DFT results

CsTlY$_{2}$S$_{4}$ (P$\bar{6}$m2, no. 187) / r2SCAN+rVV10 / field gradient Vzz (Cs): -18.9 ×10²¹ V/m² / field gradient's asymmetry (Cs): 0.00 / quadrupole coupling size (Cs): 1.57 MHz / highest NQR line (Cs): 0.336 MHz / field gradient Vzz (Tl): -7.99 ×10²¹ V/m² / field gradient's asymmetry (Tl): 0.00